Ruddlesden-Popper Sr2FeO4 by DFT (r2SCAN) (remark: the magnetic order is undecided) → total magnetic moment 3.83 μB per formula unit
Co2Cu3 (#71) by DFT (PBEsol) (remark: another spin order may be lower) → total magnetic moment 3.37 μB per formula unit
Pt2I3Cl (P21/c) by r2SCAN+rVV10 → total magnetic moment 0.00 μB per formula unit
delafossite copper(I) ferrite (#166) by r2SCAN+U+rVV10 → total magnetic moment 0.00 μB per formula unit
Hf2AuN (#194) by DFT (r2SCAN) → total magnetic moment 0.00 μB per formula unit
EuCo2P2 (I4/mmm) by DFT (r2SCAN) (remark: doubtful: it relaxed to a cell whose proportions differ from the given one's by over 8%) → total magnetic moment 8.21 μB per formula unit
Mg2ZnO3 (P-3m1) by DFT (r2SCAN) → total magnetic moment 0.00 μB per formula unit
AgHg2 (#140) by r2SCAN+rVV10 → total magnetic moment 0.00 μB per formula unit
ZnAg2Mn2O6 (#148) by DFT (PBEsol) (remark: another spin order may be lower) → total magnetic moment 6.00 μB per formula unit
KFeS2 (P21/c) by DFT (r2SCAN) → total magnetic moment 0.00 μB per formula unit
MnNi6Ga (P4/mmm) by DFT (PBEsol) → total magnetic moment 5.03 μB per formula unit
Ta4CoBe (#97) by DFT (r2SCAN) → total magnetic moment 0.00 μB per formula unit